Simulation summary

Formula; Symmetry; Method; Result; experiment
Mg5Te4S; P3m1; r²SCAN+rVV10; "density-of-states mass of conduction electrons 0.44 m₀; CB effective density of states at 300 K 7.4e+18 cm⁻³; energy separation to the next conduction band 0.63 eV; hole effective mass 1.4 m₀; hole density-of-states effective mass 1.7 m₀; effective density of states at the valence band edge at 300 K 5.6e+19 cm⁻³"; -
tetragonal YBiCu2O2Se2; P4mm; r2SCAN; "density-of-states mass of conduction electrons 0.25 m₀; CB effective density of states at 300 K 3.1e+18 cm⁻³; energy separation to the next conduction band 1.37 eV; hole effective mass 1.7 m₀; hole density-of-states effective mass 7.5 m₀; effective density of states at the valence band edge at 300 K 5.2e+20 cm⁻³"; -
rhombohedral Na4Er3TmSe8; R-3m; r²SCAN+rVV10; "density-of-states mass of conduction electrons 1.2 m₀; CB effective density of states at 300 K 3.3e+19 cm⁻³; energy separation to the next conduction band 0.00 eV; hole effective mass 0.71 m₀; hole density-of-states effective mass 1.4 m₀; effective density of states at the valence band edge at 300 K 4.3e+19 cm⁻³"; -
triclinic C12H18Co3N4O18; P-1; r²SCAN+U+rVV10; "density-of-states mass of conduction electrons 8.3 m₀; CB effective density of states at 300 K 6e+20 cm⁻³; energy separation to the next conduction band of the same spin 0.08 eV; spin splitting between the conduction band edges 0.01 eV; hole effective mass 12 m₀; hole density-of-states effective mass 7.0 m₀"; -
orthorhombic Ho2S3; Pnma; r2SCAN; "density-of-states mass of conduction electrons 0.45 m₀; CB effective density of states at 300 K 7.7e+18 cm⁻³; energy separation to the next conduction band 0.90 eV; hole effective mass 0.75 m₀; hole density-of-states effective mass 0.82 m₀; effective density of states at the valence band edge at 300 K 1.9e+19 cm⁻³"; -
tetragonal PbBi2Nb2O9; I4/mmm; r2SCAN; "density-of-states mass of conduction electrons 1.6 m₀; CB effective density of states at 300 K 5.3e+19 cm⁻³; energy separation to the next conduction band 0.00 eV; hole effective mass 0.88 m₀; hole density-of-states effective mass 2.5 m₀; effective density of states at the valence band edge at 300 K 9.8e+19 cm⁻³"; -
monoclinic VP3O9; Cc; r²SCAN+U; "density-of-states mass of conduction electrons 11 m₀; CB effective density of states at 300 K 8.7e+20 cm⁻³; energy separation to the next conduction band of the same spin 0.00 eV; spin splitting between the conduction band edges 1.24 eV; hole effective mass 12 m₀; hole density-of-states effective mass 11 m₀"; -
orthorhombic Ra2ZnP2; Ibam; r²SCAN+rVV10; "density-of-states mass of conduction electrons 0.53 m₀; CB effective density of states at 300 K 9.6e+18 cm⁻³; energy separation to the next conduction band 0.13 eV; hole effective mass 0.50 m₀; hole density-of-states effective mass 2.5 m₀; effective density of states at the valence band edge at 300 K 9.9e+19 cm⁻³"; -
CeFe(PO4)2; P-3; r²SCAN+U; "density-of-states mass of conduction electrons 14 m₀; CB effective density of states at 300 K 1.2e+21 cm⁻³; energy separation to the next conduction band of the same spin 0.00 eV; hole density-of-states effective mass 37 m₀; effective density of states at the valence band edge at 300 K 5.6e+21 cm⁻³; E(VB) − E(VB−1) in the spin channel of the valence-band maximum 1.68 eV"; -
trigonal Ag2PdF6; P-31m; r2SCAN; "density-of-states mass of conduction electrons 5.6 m₀; CB effective density of states at 300 K 3.4e+20 cm⁻³; energy separation to the next conduction band 0.00 eV; hole effective mass 4.5 m₀; hole density-of-states effective mass 14 m₀; effective density of states at the valence band edge at 300 K 1.4e+21 cm⁻³"; -
hexagonal Y2O2S; P63/mmc; r2SCAN; "density-of-states mass of conduction electrons 1.1 m₀; CB effective density of states at 300 K 2.8e+19 cm⁻³; energy separation to the next conduction band 0.40 eV; hole effective mass 1.3 m₀; hole density-of-states effective mass 2.7 m₀; effective density of states at the valence band edge at 300 K 1.1e+20 cm⁻³"; -
triclinic MnSnO(PO4); P-1; r²SCAN+U; "density-of-states mass of conduction electrons 2.5 m₀; CB effective density of states at 300 K 9.9e+19 cm⁻³; energy separation to the next conduction band of the same spin 0.02 eV; hole effective mass 8.6 m₀; hole density-of-states effective mass 6.5 m₀; effective density of states at the valence band edge at 300 K 4.2e+20 cm⁻³"; -
orthorhombic Sc2Te3; Fdd2; r²SCAN+rVV10; "density-of-states mass of conduction electrons 4.4 m₀; CB effective density of states at 300 K 2.3e+20 cm⁻³; energy separation to the next conduction band 0.39 eV; hole effective mass 0.70 m₀; hole density-of-states effective mass 1.2 m₀; effective density of states at the valence band edge at 300 K 3.4e+19 cm⁻³"; -
orthorhombic CsBa2PaS5; Immm; r²SCAN+rVV10; "density-of-states mass of conduction electrons 9.1 m₀; CB effective density of states at 300 K 6.9e+20 cm⁻³; energy separation to the next conduction band 0.01 eV; hole effective mass 1.7 m₀; hole density-of-states effective mass 4.4 m₀; effective density of states at the valence band edge at 300 K 2.3e+20 cm⁻³"; -
triclinic C15H9NO4; P-1; r²SCAN+rVV10; "density-of-states mass of conduction electrons 5.0 m₀; CB effective density of states at 300 K 2.8e+20 cm⁻³; energy separation to the next conduction band 0.02 eV; hole effective mass 7.6 m₀; hole density-of-states effective mass 7.9 m₀; effective density of states at the valence band edge at 300 K 5.6e+20 cm⁻³"; -
monoclinic Cs3LaTb2Te6; C2/m; r²SCAN+rVV10; "density-of-states mass of conduction electrons 1.2 m₀; CB effective density of states at 300 K 3.5e+19 cm⁻³; energy separation to the next conduction band 0.25 eV; hole effective mass 0.62 m₀; hole density-of-states effective mass 1.2 m₀; effective density of states at the valence band edge at 300 K 3.3e+19 cm⁻³"; -
tetragonal Ag2ZnSnS4; I-4; r2SCAN; "density-of-states mass of conduction electrons 0.16 m₀; CB effective density of states at 300 K 1.7e+18 cm⁻³; energy separation to the next conduction band 1.92 eV; hole effective mass 0.80 m₀; hole density-of-states effective mass 0.89 m₀; effective density of states at the valence band edge at 300 K 2.1e+19 cm⁻³"; -
C7H7Cl2CuN7; P-1; r²SCAN+rVV10; "density-of-states mass of conduction electrons 11 m₀; CB effective density of states at 300 K 8.9e+20 cm⁻³; energy separation to the next conduction band of the same spin 0.00 eV; spin splitting between the conduction band edges 2.06 eV; hole effective mass 9.4 m₀; hole density-of-states effective mass 4.9 m₀"; -
Ba2LuRuO6; Fm-3m; r2SCAN; "density-of-states mass of conduction electrons 1.5 m₀; CB effective density of states at 300 K 4.4e+19 cm⁻³; energy separation to the next conduction band of the same spin 0.51 eV; hole effective mass 3.2 m₀; hole density-of-states effective mass 3.9 m₀; effective density of states at the valence band edge at 300 K 1.9e+20 cm⁻³"; -
rhombohedral Y2CBr2; R-3m; r²SCAN+rVV10; "density-of-states mass of conduction electrons 2.5 m₀; CB effective density of states at 300 K 1e+20 cm⁻³; energy separation to the next conduction band 3.07 eV; hole effective mass 2.0 m₀; hole density-of-states effective mass 5.5 m₀; effective density of states at the valence band edge at 300 K 3.2e+20 cm⁻³"; -
KNaCmNbO5; P4/nmm; r2SCAN; "density-of-states mass of conduction electrons 1.0 m₀; CB effective density of states at 300 K 2.7e+19 cm⁻³; energy separation to the next conduction band of the same spin 0.06 eV; hole effective mass 3.0 m₀; hole density-of-states effective mass 4.2 m₀; effective density of states at the valence band edge at 300 K 2.2e+20 cm⁻³"; -
hexagonal CdSe; P63mc; r²SCAN+rVV10; "density-of-states mass of conduction electrons 0.098 m₀; CB effective density of states at 300 K 7.7e+17 cm⁻³; energy separation to the next conduction band 1.45 eV; hole effective mass 1.1 m₀; hole density-of-states effective mass 1.8 m₀; effective density of states at the valence band edge at 300 K 5.9e+19 cm⁻³"; CdSe (wurtzite, P63mc): hole mass = 0.63 m_e (density-of-states, valence band v1)
triclinic Na4SeO5; P-1; r2SCAN; "density-of-states mass of conduction electrons 0.57 m₀; CB effective density of states at 300 K 1.1e+19 cm⁻³; energy separation to the next conduction band 0.99 eV; hole effective mass 49 m₀; hole density-of-states effective mass 25 m₀; effective density of states at the valence band edge at 300 K 3e+21 cm⁻³"; -
rhombohedral Ba3P2S8; R-3m; r²SCAN+rVV10; "density-of-states mass of conduction electrons 0.43 m₀; CB effective density of states at 300 K 7.2e+18 cm⁻³; energy separation to the next conduction band 0.20 eV; hole effective mass 1.7 m₀; hole density-of-states effective mass 4.0 m₀; effective density of states at the valence band edge at 300 K 2e+20 cm⁻³"; -